1. TaSe₃ [P2₁/m, No. 11]: r2SCAN meta-GGA visible light transmittance of a film 10 nm thick 25 %, localised surface plasmon Q factor (−ε1/ε2) for 633 nm light 0.00, optical reflectance for 633 nm light 41 %, ΔR between polarizations at 633 nm 26 points
2. alpha-Al2O3 [R-3c], interstitial O next to interstitial O: r2SCAN meta-GGA (2+/+) CTL above the VBM 0.27 eV, (+/0) CTL above the VBM 0.69 eV, (0/2-) CTL above the VBM 3.23 eV
3. amorphous Y0.6B0.4O1.5 on Si: dielectric-dependent PBE0 (remark: a learned potential made the glass; this method failed its lab check) calculated gate dielectric bandgap 6.819 eV
4. Eu2H3F [P-3m1]: PBEsol+SOC DOS within ~0.2 eV of EF 0.309 states/eV per atom, largest local spin magnetic moment μ_spin 6.579 μ_B, maximum absolute site-resolved orbital moment m_orb 0.172 μ_B
5. CsCuScTe₃ [P2₁/m, No. 11]: r²SCAN+rVV10 absolute value of the nuclear quadrupole coupling constant of copper 15.2 MHz, highest NQR transition frequency for Cu 8.22 MHz, EFG tensor eigenvalue Vzz for Sc -1.30 ×10²¹ V/m², quadrupole asymmetry parameter for scandium 0.42, absolute value of the nuclear quadrupole coupling constant of scandium 6.89 MHz, highest NQR transition frequency for Sc 1.45 MHz
6. AgBi₃S₆ [P-1, No. 2], uniaxial strain ε = +1.6% along [010]: DFT (PBEsol) softest optical mode frequency at q = 0 (negative if unstable) 27.68 cm-1
7. hexagonal Na₃P [P6₃/mmc, No. 194]: r²SCAN shifted to the HSE06 gap calculated excess of the optical onset over the energy gap 0.05 eV, direct absorption edge (α = 10 μm⁻¹) 2.49 eV, direct absorption coefficient at 589 nm 7.6 per μm, theoretical maximum power conversion efficiency of a 0.5 μm thick solar cell from direct absorption 30.6 %
8. Cu2CdSiS4 [Pmn21]: r2SCAN meta-GGA number of electrons in occupied 3d states per Cu atom 9.8, centre of gravity of the occupied Cu 3d states with respect to the top of the valence band -1.68 eV, number of electrons in occupied 4d states per Cd atom 10, centre of gravity of the occupied Cd 4d states with respect to the top of the valence band -9.03 eV, number of electrons in occupied 3p states per Si atom 2.2, number of electrons in occupied 3p states per S atom 4.9
9. Fe₂IrSi [P4mm, No. 99]: r2SCAN meta-GGA magnetic moment 1.26 μ_B/atom
10. Y₄S₃ [R-3m, No. 166]: r²SCAN+rVV10 DOS at the Fermi level 0.36 per eV per atom
11. Sr₂ZnMoO₆ [Fm-3m, No. 225], conduction electrons: HSE06 + SOC absolute Seebeck coefficient S(T = 600 K) at doping level N = 1e+18 cm⁻³ -764 μV K⁻¹, absolute Seebeck coefficient S(T = 600 K) at doping level N = 1e+19 cm⁻³ -566 μV K⁻¹, absolute Seebeck coefficient S(T = 600 K) at doping level N = 1e+20 cm⁻³ -369 μV K⁻¹, absolute Seebeck coefficient S(T = 600 K) at doping level N = 1e+21 cm⁻³ -181 μV K⁻¹
12. C₁₂H₁₂Eu₂O₁₆ [P-1, No. 2]: r²SCAN+rVV10 shear modulus μ 15.8 GPa, elastic modulus 41.2 GPa, Poisson's ratio (μ) 0.30, D_calc 2.77 g/cc, modulus of hydrostatic compression 25.0 GPa, universal anisotropy factor AU 4.2